rhombohedral Li3Ag2SnBr8 (R3m, no. 160) was studied in r2SCAN+rVV10, where its volume of the conventional unit cell (hexagonal axes) equals 1118 Å³, its number of formula units Z equals 3 and its volume per atom equals 26.61 Å³.
PdPt (P-3m1) was studied in DFT-r2SCAN, where its conventional cell volume equals 60.91 Å³ and its number of formula units Z equals 2.
Within DFT-HSE06, CaMg2Ga4 (I4/mmm) is found to have a cell volume of 285.9 Å³, a number of atoms in the cell of 14 and a volume per atom of 20.42 Å³.
tetragonal GST-124 (I-4m2, no. 119) was studied in PET-OMAD-S (machine-learned potential), where its cell volume V equals 427.8 Å³ and its number of atoms in the cell equals 14.
Within DFT-r2SCAN, Sc3RhPtGa3Ge (P-6) is found to have a cell volume V of 156.0 Å³ and a number of atoms in the cell of 9.
Within DFT-PBE, BaSrZrSnO6 (F-43m) is found to have a cell volume V (40 atoms) of 579.4 Å³.
Within DFT-HSE06, monoclinic TlGa3O6 (Cm, no. 8) is found to have a cell volume V (Z = 2) of 236.0 Å³.
Within DFT-r2SCAN, cubic SbBO3 (P2_13, no. 198) is found to have a unit cell volume (20 atoms) of 485.6 Å³.